Calculated properties

YHS2 in No. 31 by optB88-vdW => cell volume V (8 atoms) 171.5 Å³
Na2ZnGe in No. 63 by GGA-PBE => unit-cell volume 379.4 Å³, number of atoms in the cell 16
Sc3Te4 in No. 220 by MACE-MPA-0 (machine-learned potential) => cell volume V (Z = 4) 734.7 Å³
MoVN2 in Pmm2 by GGA-PBE => unit cell volume (4 atoms) 37.65 Å³
Ir3NiGe2Si2 in No. 6 by GGA-PBEsol => unit cell volume (8 atoms) 114.3 Å³
ErTa3S6 in No. 182 by r2SCAN meta-GGA => conventional cell volume 394.8 Å³, number of formula units Z 2
HfN in No. 194 by SevenNet-0 (machine-learned potential) => unit cell volume 46.79 Å³, number of atoms in the cell 4
MnMoSe4 in No. 8 by r2SCAN+rVV10 => unit cell volume (12 atoms) 251.5 Å³
SrAgCuSi2 in No. 22 by HSE06 hybrid DFT => cell volume V (20 atoms) 379.7 Å³
RhPtZnGa in No. 47 by r2SCAN meta-GGA => conventional cell volume (Z = 1) 55.54 Å³, volume per atom 13.89 Å³
Sr2Ag in I4/mcm by PET-OMat-S (machine-learned potential) => cell volume (12 atoms) 463.5 Å³
CaIr2In7 in No. 139 by GGA-PBEsol => cell volume (20 atoms) 446.4 Å³, volume per atom 22.32 Å³
YFeB4 in No. 55 by r2SCAN meta-GGA => volume of the unit cell (24 atoms) 229.7 Å³
NiVF4 in No. 65 by r2SCAN+U => conventional cell volume (12 atoms) 141.5 Å³
Ba2CuO2Cl2 in No. 139 by MACE-MPA-0 (machine-learned potential) => conventional cell volume (Z = 2) 303.5 Å³, volume per atom 21.68 Å³
CdZn4Se5 in No. 119 by PBE+D3(BJ) => unit cell volume 486.3 Å³, number of atoms in the cell 20
MgZnRb2F6 in No. 225 by DFT-LDA => cell volume 512.3 Å³, number of formula units Z 4
Ta2Pt in I4/mcm by EAM (force field) => unit cell volume 213.5 Å³, number of atoms in the cell 12
AgCrZrTe4 in P2/m by GGA-PBEsol => unit cell volume (7 atoms) 191.1 Å³
Sc6Pt5Ga in P2/m by r2SCAN meta-GGA => unit-cell volume 215.2 Å³, number of formula units Z 1
LaAlS3 in No. 221 by SevenNet-l3i5 (machine-learned potential) => conventional cell volume 102.7 Å³, number of formula units Z 1
As3Se2S2 in No. 12 by GGA-PBEsol => cell volume (Z = 2) 320.1 Å³
Ti6NS2 in No. 12 by r2SCAN meta-GGA => unit cell volume 244.3 Å³, number of atoms in the cell 18
SnSi3Ge4 in P3m1 by DFT-LDA => volume of the conventional unit cell 179.8 Å³, number of formula units Z 1
LiSrInP2 in No. 119 by HSE06 hybrid DFT => cell volume V (Z = 2) 218.4 Å³
CdS in P42/mnm by r2SCAN meta-GGA => unit cell volume 212.6 Å³, number of formula units Z 4
Ca2MgTe3 in No. 71 by HSE06 hybrid DFT => conventional cell volume 364.5 Å³, number of atoms in the cell 12, volume per atom 30.38 Å³
Sc4Li2Al3Ga in No. 38 by PET-OMAD-S (machine-learned potential) => unit cell volume 391.0 Å³, number of atoms in the cell 20
Nb4Ta3Mo2 in P-3m1 by DFT-LDA => conventional cell volume (Z = 1) 148.8 Å³, volume per atom 16.54 Å³
2H-PbI2 in P-3m1 by PBEsol+D3(BJ) => unit-cell volume 115.1 Å³, number of atoms in the cell 3, volume per atom 38.37 Å³
Cu3AgSO in R3m by GGA-PBE => unit cell volume (hexagonal axes, 18 atoms) 309.3 Å³
MgS3 in No. 113 by GGA-PBEsol => unit-cell volume 180.9 Å³, number of atoms in the cell 8